Computed values

DFT-r2SCAN run on TlHF2 (I4/mcm) finished: density-of-states mass of the electrons = 0.83 mₑ, electron mass in the lightest direction = 0.42 mₑ, electron mass in the heaviest direction = 0.66 mₑ, electrons' distance to the next band at their edge = 1.53 eV, density-of-states mass of the holes = 1.18 mₑ, hole mass in the lightest direction = 0.95 mₑ
r2SCAN+rVV10 run on Bi2TlNaS4 (P2/m, #10) finished: density-of-states mass of the electrons = 0.19 mₑ, electron mass in the lightest direction = 0.19 mₑ, electron mass in the heaviest direction = 0.25 mₑ, electrons' distance to the next band at their edge = 0.54 eV, density-of-states mass of the holes = 0.17 mₑ, hole mass in the lightest direction = 0.14 mₑ